DFT results

| crystal | space group | system | method | result |
|---|---|---|---|---|
| zincblende GaAs | - | O substituting for As next to Mg substituting for Ga | DFT-HSE06 | E<sub>bind</sub> (E<sub>F</sub> at the VBM, > 0 is attractive) 1.37 eV; E<sub>bind</sub> (E<sub>F</sub> at midgap, > 0 is attractive) 1.37 eV; E<sub>bind</sub> (neutral pair from neutral constituents, > 0 is attractive) 2.41 eV |
| rhombohedral Mo<sub>6</sub>Co | No. 166 | at 1.5 GPa | DFT-HSE06 | magnetic moment 0.4 μB/atom |
| FeRuO4 | I41md | - | r2SCAN+U | elastic tensor component C<sub>11</sub> 430 GPa; elastic tensor component C<sub>12</sub> 36.3 GPa; elastic tensor component C<sub>13</sub> 148 GPa; elastic tensor component C<sub>33</sub> 396 GPa; elastic tensor component C<sub>44</sub> 108 GPa; elastic tensor component C<sub>66</sub> 25.0 GPa |
| tetragonal Y<sub>5</sub>Co<sub>2</sub>Ge | No. 140 | - | DFT-r2SCAN | d<sub>NN</sub>(Co–Co) 2.25 Å; d<sub>NN</sub>(Y–Co) 2.87 Å; d<sub>NN</sub>(Y–Ge) 3.14 Å |